HSE06 predicts that C<sub>8</sub>H<sub>24</sub>Cl<sub>2</sub>CuN<sub>4</sub>O<sub>8</sub> in P-1, no. 2 has a calculated smallest direct band-gap energy E<sub>g</sub>,dir of 4.96 eV.